Calculated properties

compound	symmetry	measured	theory	vibrational entropy (50 K) [J/(mol K)]	vibrational entropy (100 K) [J/(mol K)]	vibrational entropy (200 K) [J/(mol K)]	vibrational entropy (298 K) [J/(mol K)]	vibrational entropy (600 K) [J/(mol K)]	vibrational entropy (1000 K) [J/(mol K)]
BaCa(SeO4)2	R-3	-	DFT-r2SCAN	32	95	200	282	457	601
Li₄(O₂)₉	P2₁/c, #14	-	DFT-r2SCAN	132	299	546	713	1041	1302
Cs₂Ba₂(CO₃)₃	I2₁3, #199	-	DFT-r2SCAN	70	176	326	430	645	829
La2Ni2In	P4/mbm	-	DFT-r2SCAN	44.0	108.0	187.5	236.0	322.5	386.0
BaC₄O₄	I4/mcm, #140	-	DFT-r2SCAN	16.2	51.3	111.6	158.4	267.3	365.4
Rb₆Sn₅I₆F₁₀	C2/m, #12	-	r2SCAN+rVV10	275	567	950	1196	1652	1993
Zn2TeS	P-4m2	-	DFT-r2SCAN	19.2	52.4	106.0	142.0	209.6	260.0
Cs₂YbCl₄	I4/mmm, #139	-	r2SCAN+rVV10	76.3	161.7	268.8	335.3	455.7	544.6
Tb₃WO₆(BO₃)	P6₃, #173	-	DFT-r2SCAN	21	73	181	272	472	638
mitrofanovite Pt3Te4	R-3m	-	r2SCAN+rVV10	37.1	108.5	212.1	278.6	398.3	487.2
Sc₃N₂	P-3m1, #164	-	DFT-r2SCAN	2.0	13.5	51.0	86.5	163.0	224.0
RbPrTe4	P4/nbm	-	r2SCAN+rVV10	59.4	135.6	231.0	288.6	392.4	468.6
Ba	Im-3m, #229	standard entropy 62.8 J/(mol K) (bcc, 298 K)	DFT-r2SCAN	19.5	35.2	52.0	61.9	79.3	92.0
BaPdS₂	Cmcm, #63	-	r2SCAN+rVV10	21.2	54.0	106.0	141.6	208.8	259.2
Zn₂InSbO₆	R3, #146	-	DFT-r2SCAN	13	51	133	203	354	476
double perovskite Ca₂AlNbO₆	-	-	DFT-r2SCAN	6	33	106	173	321	443
Ca2NiMnO6	P312	-	r2SCAN+U	7	32	100	165	312	433
HfRuTe	F-43m, #216	-	DFT-r2SCAN	8.7	33.6	75.0	102.6	153.6	191.4
Ba₃SrIrO₆	R-3c, #167	-	DFT-r2SCAN	30	94	210	298	475	613
LiAuI4	P21/c	-	r2SCAN+rVV10	66.0	136.8	228.6	286.2	389.4	465.0
Mg₂NiCr₃S₈	R-3m, #166	-	DFT-r2SCAN	20	83	228	343	571	745
Rb₂CoF₄	I4/mmm, #139	-	r2SCAN+U	23.1	74.2	160.3	221.2	337.4	425.6
Ti₂V₄O₉	P-3c1, #165	-	r2SCAN+U	4	34	135	234	456	639
Cs₂ThF₆	Immm, #71	-	DFT-r2SCAN	49.5	120.6	233.1	311.4	460.8	574.2